First-principles data

Q: What does r²SCAN give for SnV (I4/mmm, tetragonal)?
A: The log moment slope with log volume is 2.93 and the hydrostatic bulk modulus is 86.6 GPa.

Q: What does r²SCAN give for FeYC (Imma, orthorhombic)?
A: The log moment slope with log volume is 1.76 and the hydrostatic bulk modulus is 101 GPa.

Q: What does r²SCAN+U give for ZnMnTiP3O12 (Cc, monoclinic)?
A: The log moment slope with log volume is 0.17 and the hydrostatic bulk modulus is 135 GPa.

Task: estimate the r²SCAN result for Zn3PdTi12 (P4/mmm, tetragonal).
Answer: log moment slope with log volume 5.32 and hydrostatic bulk modulus 109 GPa

Q: What does r²SCAN give for Pt5Rh4Co (Pmmm, orthorhombic)?
A: The log moment slope with log volume is 4.60 and the hydrostatic bulk modulus is 249 GPa.

Task: estimate the r²SCAN+U result for AuNiO2 (P6_3/mmc, hexagonal).
Answer: log moment slope with log volume 1.03 and hydrostatic bulk modulus 158 GPa

Task: estimate the r²SCAN result for ZnRuCoY2 (Imm2, orthorhombic).
Answer: log moment slope with log volume 1.77 and hydrostatic bulk modulus 94.7 GPa

Task: estimate the r²SCAN result for La4CoSi (P-1).
Answer: log moment slope with log volume 2.18 and hydrostatic bulk modulus 36.3 GPa